Values from experiment

Task: give the experimental result for AmO (NaCl type, Fm-3m, Z = 4, 298 K).
Answer: unit cell volume 128.8 Å³

Q: What unit cell volume has been measured for Sb2V3 (Fe3Sn2 type, R-3m, hexagonal axes, 30 atoms per cell, X-ray diffraction)?
A: 543 Å³.